DFT results

GGA-PBEsol gives Mg2Ti3O8 in C2/m, no. 12 a unit cell volume of 280.2 Å³ and a number of formula units Z of 2.